Calculated properties

compound & symmetry & case & method & remark & result \\
\hline
monoclinic RuSi$_{15}$B$_{8}$P$_{8}$ & C2 & - & r2SCAN meta-GGA & - & formation energy -0.17 eV per atom \\
Pu3Co & Cmcm & - & r2SCAN meta-GGA & - & unscreened plasma energy of free electrons 1.47 eV; least unscreened plasma energy over polarisations 1.27 eV; lowest plasmon 12.74 eV; plasmonic quality −ε1/ε2 at 633 nm 0.18; sunlight absorbed by an opaque piece 37 %; daylight through a 10 nm film 18 % \\
rhombohedral Li$_{2}$HgMnBr$_{6}$ & R3 & - & r2SCAN+U+rVV10 & - & energy above hull 36 meV/atom; density 4.99 g/cm³; formation energy with spin-orbit coupling -1.193 eV/atom \\
HfZrTiSe6 & P312 & +0.5% biaxial strain in the (0001) plane & r2SCAN+D3(BJ) & - & calculated band gap 0.36 eV \\
tetragonal Ag$_{2}$VF$_{6}$ & P4$_{2}$/mnm & - & r2SCAN+U & - & Neel temperature 1.4 K; mean field temperature 1.8 K; Curie Weiss temperature 0.44 K; magnon bandwidth 1.4 meV; fastest magnon speed 0.29 km/s \\
NaPtPaS3 & Cmcm & - & r2SCAN shifted to the HSE06 gap & - & calculated onset above band gap 0.24 eV; onset of direct absorption at 10 per μm 2.16 eV; direct absorption at 589 nm 7.3 per μm; efficiency of an ideal solar cell 0.5 μm thick by direct absorption 24.7 % \\
orthorhombic LuMoN$_{3}$ & Cmcm & lattice parameters set to BiMoN$_{3}$ values & DFT (PBEsol) & - & mean distance to the nearest neighbour 1.975 Å; mean distance from the Lu site to its 5 nearest neighbours 2.431 Å \\
SnO on In2Se3-oct & - & - & r2SCAN+rVV10 with HSE06 band edges & this method failed a lab check: barrier for holes & hole barrier from the lower sheet into the upper -0.556 eV \\